Computed values

According to r²SCAN, Y3Cu2Ga4 (space group #12) has a plasma frequency of 3.57 eV, a rms Fermi velocity of 4.86 ×10⁵ m/s, a resistivity times mean free path of 20.0 ×10⁻¹⁶ Ω m², a lowest plasma frequency of 3.18 eV, a highest plasma frequency of 4.12 eV and a resistivity times mean free path along best axis of 15.1 ×10⁻¹⁶ Ω m².
At the r²SCAN+rVV10 level, Y4Te3S (space group #166) shows a plasma frequency of 2.69 eV, a rms Fermi velocity of 4.36 ×10⁵ m/s, a resistivity times mean free path of 32.2 ×10⁻¹⁶ Ω m², a lowest plasma frequency of 2.01 eV, a highest plasma frequency of 2.98 eV and a resistivity times mean free path along best axis of 27.5 ×10⁻¹⁶ Ω m².
At the r²SCAN+rVV10 level, La4Pd3Bi8 (space group #115) shows a plasma frequency of 3.56 eV, a rms Fermi velocity of 4.68 ×10⁵ m/s, a resistivity times mean free path of 20.6 ×10⁻¹⁶ Ω m², a lowest plasma frequency of 1.44 eV, a highest plasma frequency of 4.23 eV and a resistivity times mean free path along best axis of 14.7 ×10⁻¹⁶ Ω m².
At the r²SCAN level, CaMg4Ga2 (space group #65) shows a plasma frequency of 5.69 eV, a rms Fermi velocity of 8.74 ×10⁵ m/s, a resistivity times mean free path of 13.9 ×10⁻¹⁶ Ω m², a lowest plasma frequency of 5.22 eV, a highest plasma frequency of 6.13 eV and a resistivity times mean free path along best axis of 12.3 ×10⁻¹⁶ Ω m².
At the r²SCAN level, YScRuSi2 (space group I-4m2) shows a plasma frequency of 3.73 eV, a rms Fermi velocity of 4.94 ×10⁵ m/s, a resistivity times mean free path of 18.1 ×10⁻¹⁶ Ω m², a lowest plasma frequency of 3.20 eV, a highest plasma frequency of 3.97 eV and a resistivity times mean free path along best axis of 16.6 ×10⁻¹⁶ Ω m².
According to r²SCAN+rVV10, TiTa2S6 (space group #12) has a plasma frequency of 3.99 eV, a rms Fermi velocity of 5.50 ×10⁵ m/s, a resistivity times mean free path of 17.5 ×10⁻¹⁶ Ω m², a lowest plasma frequency of 1.36 eV, a highest plasma frequency of 4.98 eV and a resistivity times mean free path along best axis of 11.0 ×10⁻¹⁶ Ω m².
According to r²SCAN+rVV10, CrV2Se4S2 (space group #156) has a plasma frequency of 1.32 eV, a rms Fermi velocity of 2.26 ×10⁵ m/s, a resistivity times mean free path of 75.6 ×10⁻¹⁶ Ω m², a lowest plasma frequency of 0.11 eV, a highest plasma frequency of 1.61 eV and a resistivity times mean free path along best axis of 50.6 ×10⁻¹⁶ Ω m².
According to r²SCAN, Zr6TiNb (space group I4/mmm) has a plasma frequency of 3.91 eV, a rms Fermi velocity of 3.03 ×10⁵ m/s, a resistivity times mean free path of 10.7 ×10⁻¹⁶ Ω m², a lowest plasma frequency of 2.79 eV, a highest plasma frequency of 4.36 eV and a resistivity times mean free path along best axis of 8.53 ×10⁻¹⁶ Ω m².